At the r2SCAN level, InTi2Hf3 (Cmmm) shows an elastic constant (C44) of 72.4 GPa, an elastic constant (C55) of 76.0 GPa and an elastic constant (C66) of 30.0 GPa. According to PBEsol, ScNbRuIn (P4mm) (remark: without LO-TO splitting) has a highest zone-center phonon of 244 cm⁻¹. According to r2SCAN, Pd2LaGe2 (I4/mmm) has a vibrational free energy (50 K) of 22 meV/atom, a vibrational free energy (100 K) of 16 meV/atom, a vibrational free energy (200 K) of -9 meV/atom, a vibrational free energy (298 K) of -46 meV/atom, a vibrational free energy (600 K) of -204 meV/atom and a vibrational free energy (1000 K) of -472 meV/atom. At the r2SCAN level, Ba3RuN3 (Cmcm) shows a formation energy of -0.63 eV per atom. At the r2SCAN+rVV10 level, the (111) surface of SrYPd2 (P4/mmm) shows a work function of 2.82 eV. At the r2SCAN level, GaIn3As4 (P-3m1) (+1.5% shear strain between [1-100] and [0001]) shows a lowest optical phonon at the zone centre (negative if imaginary) of 36.64 cm⁻¹. At the r2SCAN level, Ga5AgRu4 (P4/mmm) shows a colour CIELAB (L*) of 72, a colour CIELAB (a*) of -1, a colour CIELAB (b*) of 6 and a colour CIELAB (C*) of 6. According to r2SCAN, C_O-Ca_Hf in baddeleyite-type hafnium dioxide (remark: the host may rearrange around C_O–Ca_Hf(+1)) has a transition level above valence band (+2/+1) of 2.21 eV and a transition level above valence band (+1/0) of 2.56 eV. According to r2SCAN, MoWVTi (F-43m) has an interband ε2 (3 eV) of 21 and an interband ε2 (5 eV) of 17. According to Boltzmann equation in PET-MAD, on a structure that the potential relaxed and DFT didn't, V2HfCaO8 (I-4) (temperature: 300) has a share of the lattice thermal conductivity that is tunnelling between modes at 300 K by the Boltzmann equation in a learned potential of 25.87 %, a share of the heat-carrying phonons' scattering that is by four-phonon collisions at 300 K by the Boltzmann equation in a learned potential of 1.6 %, a free path beyond which half of the heat is carried at 300 K by the Boltzmann equation in a learned potential of 32.5 nm, a lattice thermal conductivity along a at 300 K by the Boltzmann equation in a learned potential of 3.19 W/(m K), a lattice thermal conductivity along b at 300 K by the Boltzmann equation in a learned potential of 3.19 W/(m K) and a lattice thermal conductivity along c at 300 K by the Boltzmann equation in a learned potential of 2.74 W/(m K). According to r2SCAN+SOC, TlCs4I3Cl2 (P1) (remark: doubtful) has an electron effective mass of 1.73 electron masses. At the r2SCAN level, MoIr2Si3 (Pmc21) shows a resistivity times mean free path along worst axis of 32.1 ×10⁻¹⁶ Ω m². According to r2SCAN+rVV10 and r2SCAN, Ge(BF4)2 (C2) (remark: signs depend on the cell's orientation) has a piezoelectric strain coefficient (d14) of -13.7 pC/N, a piezoelectric strain coefficient (d16) of 59.2 pC/N, a piezoelectric strain coefficient (d21) of 2.8 pC/N, a piezoelectric strain coefficient (d22) of -0.5 pC/N, a piezoelectric strain coefficient (d23) of 7.5 pC/N and a piezoelectric strain coefficient (d25) of -3.3 pC/N. According to r2SCAN, Be5Hf (P6/mmm) has a shear modulus of 124 GPa and a Young's modulus of 285 GPa. According to r2SCAN, MnV2 (I4/mmm) has an interband ε2 (3 eV) of 26 and an interband ε2 (5 eV) of 9.5. At the r2SCAN+rVV10 with HSE06 band edges level, a PrH2(110) contact to CaS(100), lattice match 2 (remark: this method failed a lab check: a barrier's change between two metals on one substrate; 4f levels left out) shows an electron barrier of 0.234 eV and a hole barrier of 3.16 eV.